formula	space group	system	functional	remark	result
La2Pd3Zn2	C2/m	-	r2SCAN	-	energy above the hull (EAH) 90 meV per atom; cohesive energy of the solid 3.97 eV per atom; DOS at EF 0.57 per eV per atom; unenhanced Sommerfeld coefficient γ 9.45 mJ/(mol K²); crystallographic density Dx 8.39 g/cc
marcasite-type ruthenium dinitride (RuN2)	-	-	PBEsol+DMFT	-	γ 3.417 mJ/(mol K²)
tetragonal strontium nickel tungstate (Sr2NiWO6)	No. 87	-	r2SCAN+U	-	CV at 50 K 40 J/(mol K); CV at 100 K 97 J/(mol K); CV at 200 K 165 J/(mol K); CV at 298 K 198 J/(mol K); CV at 600 K 233 J/(mol K); CV at 1000 K 243 J/(mol K)
orthorhombic VCuSi	No. 62	-	r2SCAN	-	energy above the hull (EAH) 59 meV per atom; cohesive energy of the solid 4.73 eV per atom; DOS at EF 0.29 per eV per atom; unenhanced Sommerfeld coefficient γ 2.01 mJ/(mol K²); crystallographic density Dx 6.23 g/cc
hexagonal Zr5CSb3	No. 193	-	r2SCAN	-	CV at 50 K 61.2 J/(mol K); CV at 100 K 136.8 J/(mol K); CV at 200 K 189.9 J/(mol K); CV at 298 K 207.0 J/(mol K); CV at 600 K 219.6 J/(mol K); CV at 1000 K 222.3 J/(mol K)
monoclinic Sr2Sn2N	No. 11	-	r2SCAN+rVV10	-	energy above the hull (EAH) 89 meV per atom; cohesive energy of the solid 3.78 eV per atom; DOS at EF 0.31 per eV per atom; unenhanced Sommerfeld coefficient γ 3.60 mJ/(mol K²); crystallographic density Dx 5.20 g/cc; DFT+SOC formation energy -0.654 eV per atom
monoclinic Cu2NiSiSe2Te2	No. 5	-	PBEsol+DMFT	-	γ 25.728 mJ/(mol K²)
TaNbB	Cmcm	-	r2SCAN	-	energy above the hull (EAH) 34 meV per atom; cohesive energy of the solid 7.44 eV per atom; DOS at EF 0.50 per eV per atom; unenhanced Sommerfeld coefficient γ 3.54 mJ/(mol K²); crystallographic density Dx 11.52 g/cc; DFT+SOC formation energy -0.579 eV per atom
orthorhombic ZnBeTe2	No. 31	-	r2SCAN+rVV10	-	CV at 50 K 32.8 J/(mol K); CV at 100 K 58.8 J/(mol K); CV at 200 K 81.2 J/(mol K); CV at 298 K 90.0 J/(mol K); CV at 600 K 97.2 J/(mol K); CV at 1000 K 98.8 J/(mol K)
tetragonal Sc4HfTiIn6	No. 139	+0.75% equibiaxial strain in (001)	PBEsol+DMFT	-	γ 34.42 mJ/(mol K²)
MoWPt4Co2	C2/m	2 + 2 superlattice	PBEsol+DMFT	-	γ 34.784 mJ/(mol K²)
orthorhombic BaAg2VS4 (010) surface	No. 23	t_film = 3.5 Å	PBEsol+DMFT	-	γ 22.824 mJ/(mol K²)
RuPd2Al3	P4/mmm	-	PBEsol+DMFT	-	γ 4.254 mJ/(mol K²)
orthorhombic Co6Ni5Rh	No. 65	-	r2SCAN	-	energy above the hull (EAH) 22 meV per atom; cohesive energy of the solid 4.76 eV per atom; DOS at EF 0.80 per eV per atom; unenhanced Sommerfeld coefficient γ 22.6 mJ/(mol K²); crystallographic density Dx 9.44 g/cc
rhombohedral AuCoO2	No. 166	-	r2SCAN	-	frequency of the lowest Γ-point optical mode (negative values denote imaginary frequencies) 113.6 cm⁻¹; mean linear thermal expansivity at 300 K 6.035 ×10⁻⁶ K⁻¹; basal-plane linear expansion coefficient α⊥ at 300 K 6.089 ×10⁻⁶ K⁻¹; c-axis coefficient of thermal expansion (CTE) at 300 K 5.926 ×10⁻⁶ K⁻¹; thermodynamic Grüneisen parameter γth at 300 K 1.376; CP(T = 300 K) 74.28 J/(mol K)
cubic HoTm6S8	No. 225	-	r2SCAN, quasi-harmonic to first order, at constant pressure, with the electrons' part, if any	-	r2SCAN isobaric heat capacity at 300 K 352 J/(mol K)
tetragonal ScMg2Sb	No. 123	-	r2SCAN	-	energy above the hull (EAH) 148 meV per atom; cohesive energy of the solid 2.91 eV per atom; DOS at EF 0.52 per eV per atom; unenhanced Sommerfeld coefficient γ 4.88 mJ/(mol K²); crystallographic density Dx 4.12 g/cc; DFT+SOC formation energy -0.411 eV per atom
Ni3PdZn4	R-3m	-	r2SCAN	-	energy above the hull (EAH) 38 meV per atom; cohesive energy of the solid 3.29 eV per atom; DOS at EF 0.50 per eV per atom; unenhanced Sommerfeld coefficient γ 9.44 mJ/(mol K²); crystallographic density Dx 9.24 g/cc
ErMoO4Cl	C2/m	-	r2SCAN	-	phonon entropy at 50 K 17.5 J/(mol K); phonon entropy at 100 K 55.3 J/(mol K); phonon entropy at 200 K 123.2 J/(mol K); phonon entropy at 298 K 174.3 J/(mol K); phonon entropy at 600 K 279.3 J/(mol K); phonon entropy at 1000 K 364.0 J/(mol K)
tetragonal Mg5InSn4	No. 123	-	r2SCAN	-	energy above the hull (EAH) 144 meV per atom; cohesive energy of the solid 2.45 eV per atom; DOS at EF 0.42 per eV per atom; unenhanced Sommerfeld coefficient γ 9.9 mJ/(mol K²); crystallographic density Dx 5.01 g/cc; DFT+SOC formation energy -0.051 eV per atom
W4Mo	I4/m	(100) surface, 3.5 Å film	PBEsol+DMFT	-	γ 10.120 mJ/(mol K²)
hexagonal ZrTi5	No. 189	-	r2SCAN	-	energy above the hull (EAH) 43 meV per atom; cohesive energy of the solid 4.81 eV per atom; DOS at EF 0.93 per eV per atom; unenhanced Sommerfeld coefficient γ 13.20 mJ/(mol K²); crystallographic density Dx 4.99 g/cc
tetragonal MoRh	No. 123	-	r2SCAN	-	frequency of the lowest Γ-point optical mode (negative values denote imaginary frequencies) 148.5 cm⁻¹; mean linear thermal expansivity at 300 K 7.396 ×10⁻⁶ K⁻¹; basal-plane linear expansion coefficient α⊥ at 300 K 6.374 ×10⁻⁶ K⁻¹; c-axis coefficient of thermal expansion (CTE) at 300 K 9.440 ×10⁻⁶ K⁻¹; thermodynamic Grüneisen parameter γth at 300 K 2.359; CP(T = 300 K) 48.62 J/(mol K)
amorphous B59P23Al18 oxide	-	-	r2SCAN+rVV10	a learned potential made the glass	vibrational entropy S_vib at 300 K 1.64 k_B per atom; zero-point vibrational energy (ZPVE) 118 meV per atom